DFT results

As measured, RbPb2Cl5 (P21/c) has a band gap of 4.83 eV (monoclinic). r²SCAN+D4 predicts that RbPb2Cl5 in P21/c has a calculated energy gap of 4.07 eV.
r2SCAN predicts that Ti₄GaSbN₂ in P6̄m2, No. 187 has a worst-axis resistivity scaling figure of merit ρ0 × λ of 38.1 ×10⁻¹⁶ Ω m² and a spin polarization of the current of -9 %.